CuInTeS [Cc, monoclinic] | r2SCAN+rVV10 | size of the In NMR quadrupolar coupling CQ: 23.4 MHz | highest In NQR frequency: 3.87 MHz | main component Vzz of the EFG tensor at Te: -27.3 ×10²¹ V/m² | Te-site field-gradient asymmetry parameter: 0.34 | main component Vzz of the EFG tensor at S: -5.58 ×10²¹ V/m² | S-site field-gradient asymmetry parameter: 0.94